DFT results

We ran PET-OMAD-S (machine-learned potential) on CuZnIn in F-43m, No. 216 and found that its lowest optical phonon at the zone centre (negative if imaginary) is 127.2 cm⁻¹.
When KCdClBr2 in P21/m, No. 11 is calculated with MACE-MPA-0 (machine-learned potential) (remark: doubtful: it relaxed to a cell whose proportions differ from the given one's by over 8%), the lowest optical phonon at the zone centre (negative if imaginary) is 34.65 cm⁻¹.
When Cd4LaY in F-43m, No. 216 (fixed Mg4LaY cell) is calculated with r2SCAN, the lowest optical phonon at the zone centre (negative if imaginary) is 51.35 cm⁻¹.
When Ge2SSe3 in P-1 is calculated with rVV10, the lowest optical phonon at the zone centre (negative if imaginary) is 57.79 cm⁻¹.
We ran PBEsol on Ni2AuSn2 in P3m1, No. 156 (pressurized to 12 GPa) and found that its lowest optical phonon at the zone centre (negative if imaginary) is 87.37 cm⁻¹.
When LiTiNO in Pmmn is calculated with r2SCAN, the lowest optical phonon at the zone centre (negative if imaginary) is 99.99 cm⁻¹, the mean electronic relative permittivity is 7.883 and the long-wavelength refractive index (mean over directions) is 2.808.
We ran r²SCAN+D3(BJ) on HfSn2Te6 in R-3, No. 148 (pressurized to 2 GPa) and found that its lowest optical phonon at the zone centre (negative if imaginary) is 42.47 cm⁻¹.
We ran SevenNet-l3i5 (machine-learned potential) on Cu2Ag3 in Immm, No. 71 (fixed Au2Ag3 cell) and found that its lowest optical phonon at the zone centre (negative if imaginary) is 33.20 cm⁻¹.
When Ag7Pt in Fm-3m, No. 225 is calculated with PBEsol, the lowest optical phonon at the zone centre (negative if imaginary) is 80.12 cm⁻¹, the electron-phonon coupling constant λ is 0.089 and the electrons' mean free path at 300 K is 57.71 nm.
We ran r²SCAN+D3(BJ) on ZrTeS4 in P2/m, No. 10 and found that its lowest optical phonon at the zone centre (negative if imaginary) is 26.15 cm⁻¹.
We ran PBEsol on YPt2Zn in P4/mmm, No. 123 and found that its lowest optical phonon at the zone centre (negative if imaginary) is 53.21 cm⁻¹, its resistivity from phonons at 300 K (in the basal plane) is 26.76 μΩ cm, its resistivity from phonons at 300 K (along c) is 14.51 μΩ cm, its electron-phonon coupling constant λ is 0.602 and its electrons' mean free path at 300 K is 6.380 nm.
We ran r2SCAN on Ac4N2O3 in C2/m, No. 12 and found that its lowest optical phonon at the zone centre (negative if imaginary) is 50.22 cm⁻¹, its mean electronic relative permittivity is 5.115 and its long-wavelength refractive index (mean over directions) is 2.262.
When PbCd3S4 in Cm, No. 8 (ε_biax = +1% in the (100) plane) is calculated with PBEsol, the lowest optical phonon at the zone centre (negative if imaginary) is 32.88 cm⁻¹.
When Sr4Sc4In3Ga in I4mm, No. 107 is calculated with PET-OMat-S (machine-learned potential), the lowest optical phonon at the zone centre (negative if imaginary) is 59.95 cm⁻¹.
When SrMg2Sn2 in I4/mmm, No. 139 is calculated with PET-OMAD-S (machine-learned potential), the lowest optical phonon at the zone centre (negative if imaginary) is 51.06 cm⁻¹.
We ran MACE-MPA-0 (machine-learned potential) on Ti4CrS4 in I4/m, No. 87 and found that its lowest optical phonon at the zone centre (negative if imaginary) is 109.0 cm⁻¹.